Task: estimate the HSE06 result for K₂TeOF₄ (space group Cmcm).
Answer: theoretical electronic band gap 6.46 eV

Task: estimate the r2SCAN shifted to the HSE06 gap result for NaRu(PO4)2 (space group R-3).
Answer: theoretical offset of the absorption onset above the band gap 0.07 eV, direct absorption onset at α = 10 μm⁻¹ 2.43 eV, direct absorption coefficient at 589 nm 0.55 per μm and limiting efficiency of a 0.5-micrometre-thick solar cell based on the direct absorption spectrum 19.4 %